Simulation summary

With r²SCAN+rVV10, we obtain for MgSrBaAs2 (space group Cmc21, no. 36) a phonon contribution to the entropy (T = 50 K) of 26.0 J/(mol K), a phonon contribution to the entropy (T = 100 K) of 74.0 J/(mol K), a phonon contribution to the entropy (T = 200 K) of 145.5 J/(mol K), a phonon contribution to the entropy (T = 298 K) of 192.0 J/(mol K), a phonon contribution to the entropy (T = 600 K) of 277.0 J/(mol K) and a phonon contribution to the entropy (T = 1000 K) of 340.5 J/(mol K).
With r²SCAN+rVV10, we obtain for UHg3F6 (space group P-31m, no. 162) a distance to the convex hull of 0.0 meV/atom, a cohesive energy of 3.93 eV atom⁻¹, a DOS(E_F) of 0.08 per eV per atom, a bare Sommerfeld coefficient of 2.0 mJ/(mol K²), a mass density of 9.33 g/cm³ and an E_form (SOC) of -2.594 eV atom⁻¹.
With r2SCAN, we obtain for Cu2Y6N (space group P21/c, no. 14) a distance to the convex hull of 20 meV/atom, a cohesive energy of 4.67 eV atom⁻¹, a DOS(E_F) of 0.88 per eV per atom, a bare Sommerfeld coefficient of 18.72 mJ/(mol K²) and a mass density of 5.24 g/cm³.
With r²SCAN+rVV10, we obtain for magnesium metagermanate (MgGeO3) (space group P21/m, no. 11) a phonon contribution to the entropy (T = 50 K) of 4.0 J/(mol K), a phonon contribution to the entropy (T = 100 K) of 17.5 J/(mol K), a phonon contribution to the entropy (T = 200 K) of 51.0 J/(mol K), a phonon contribution to the entropy (T = 298 K) of 82.0 J/(mol K), a phonon contribution to the entropy (T = 600 K) of 153.0 J/(mol K) and a phonon contribution to the entropy (T = 1000 K) of 212.5 J/(mol K). As measured, MgGeO3 (phase not stated) has a standard entropy of 70.5 J/(mol K) (298 K).
With r2SCAN, we obtain for Al5TiMg2 (space group I4/mmm, no. 139) a distance to the convex hull of 58 meV/atom, a cohesive energy of 3.43 eV atom⁻¹, a DOS(E_F) of 0.37 per eV per atom, a bare Sommerfeld coefficient of 7.04 mJ/(mol K²) and a mass density of 2.83 g/cm³.
With r2SCAN, we obtain for SrGe2F6 (space group C2/c) a heat capacity at 50 K and constant volume of 66.6 J/(mol K), a heat capacity at 100 K and constant volume of 119.7 J/(mol K), a heat capacity at 200 K and constant volume of 174.6 J/(mol K), a heat capacity at 298 K and constant volume of 197.1 J/(mol K), a heat capacity at 600 K and constant volume of 216.9 J/(mol K) and a heat capacity at 1000 K and constant volume of 221.4 J/(mol K).
Calculations on NiDy2Sb4 (space group P-4m2, no. 115) with r²SCAN+rVV10, quasi-harmonic to first order, at constant pressure, with the electrons' part, if any yield a heat capacity at constant pressure at 300 K (r2SCAN) of 173.6 J/(mol K).
Calculations on Ni4SrBaGe2 (space group P-6m2, no. 187) with r2SCAN yield a distance to the convex hull of 21 meV/atom, a cohesive energy of 4.17 eV atom⁻¹, a DOS(E_F) of 0.63 per eV per atom, a bare Sommerfeld coefficient of 11.92 mJ/(mol K²) and a mass density of 6.35 g/cm³.
With r2SCAN, we obtain for Au3Zr5 (space group P4/mmm, no. 123) a distance to the convex hull of 24 meV/atom, a cohesive energy of 5.30 eV atom⁻¹, a DOS(E_F) of 0.60 per eV per atom, a bare Sommerfeld coefficient of 11.28 mJ/(mol K²), a mass density of 10.44 g/cm³ and an E_form (SOC) of -0.483 eV atom⁻¹.
With r²SCAN, harmonic, we obtain for TiMoSi4 (space group F222) an ω_upper/ω_lower of the lowest phonon gap (r2SCAN, 1 if none) of 1, an E_ZPE (r2SCAN) of 53.9 meV/atom and a lattice vibrational entropy (r2SCAN, T = 298 K) of 120.0 J/(mol K).
With r²SCAN+rVV10, we obtain for melt-quenched amorphous Te53Ge40S7 (remark: a learned potential made the glass) a vibrational entropy at 300 K of 5.39 k_B per atom and a zero-point energy of 22.4 meV/atom.
With PET-OMAD-S (machine-learned potential), we obtain for K2Te5 (space group C2/m, no. 12) a lowest q = 0 optical phonon frequency ν_opt (minus sign if imaginary) of 51.92 cm⁻¹, an average linear CTE at 300 K of 20.28 10⁻⁶/K, a Grüneisen parameter at 300 K of 1.001, a C_p at 300 K of 175.14 J/(mol K) and an entropy at 298.15 K of 350.42 J/(mol K).
Calculations on FeCrAs (space group F-43m, no. 216) with r2SCAN yield a distance to the convex hull of 225 meV/atom, a cohesive energy of 3.72 eV atom⁻¹, a DOS(E_F) of 0.44 per eV per atom, a bare Sommerfeld coefficient of 3.12 mJ/(mol K²) and a mass density of 6.67 g/cm³.
Calculations on Ca7B2 (space group P4/mmm) with PET-OMat, harmonic, at constant volume, on a structure that the potential relaxed and DFT didn't yield a constant-volume heat capacity C_V at 298 K (MLIP, harmonic approximation) of 194.4 J/(mol K).
Calculations on Cu3Ba2O2Se2 (space group I4/mmm, no. 139) with r2SCAN yield a distance to the convex hull of 20 meV/atom, a cohesive energy of 4.40 eV atom⁻¹, a DOS(E_F) of 0.24 per eV per atom, a bare Sommerfeld coefficient of 5.13 mJ/(mol K²) and a mass density of 6.57 g/cm³.
With PBEsol+DMFT, we obtain for AlWTaTi (space group F-43m, no. 216) a Sommerfeld coefficient γ of 1.108 mJ/(mol K²).